compound, symmetry, method, result
Ta9O25P, I-4, r2SCAN, shear modulus 89 GPa; Young's modulus 231 GPa
In2Nb3ScC2, P3m1, r2SCAN, shear modulus 99.8 GPa; Young's modulus 244 GPa; Poisson ratio 0.22; density 7.36 g/cm³; hydrostatic bulk modulus 147 GPa; universal anisotropy index 0.02